{"compound": "InN", "space_group": "P4₂/mnm", "method": "AM05", "unit cell volume [Å³]": 130.0, "number of formula units Z": 4, "volume per atom [Å³]": 16.25}
{"compound": "Cu₃V₅Nb₂", "space_group": "P2₁/m", "method": "DFT-r2SCAN", "unit cell volume (40 atoms) [Å³]": 552.4, "volume per atom [Å³]": 13.81}
{"compound": "Pd₄Ca₅", "space_group": "Pnma", "method": "DFT-r2SCAN", "unit cell volume (Z = 4) [Å³]": 872.6, "volume per atom [Å³]": 24.24}
{"compound": "La6PS5", "space_group": "C2/m", "method": "r²SCAN+rVV10", "unit cell volume (Z = 2) [Å³]": 615.4}
{"compound": "Sn₅C₄O", "space_group": "Immm", "method": "r²SCAN+SOC", "unit cell volume (20 atoms) [Å³]": 277.2}
{"compound": "Mo₂NbZrSi₂", "space_group": "Pmn2₁", "method": "PET-MAD-S 1.6 (machine-learned potential)", "unit cell volume [Å³]": 194.3, "number of atoms in the cell": 12, "volume per atom [Å³]": 16.19}
{"compound": "CoW₄MoTa₆", "space_group": "Imm2", "method": "DFT-PBEsol", "unit cell volume [Å³]": 386.1, "number of atoms in the cell": 24}
{"compound": "Co₈Mn₂LaHo", "space_group": "Immm", "method": "DFT-PBE", "unit cell volume [Å³]": 352.6, "number of formula units Z": 2}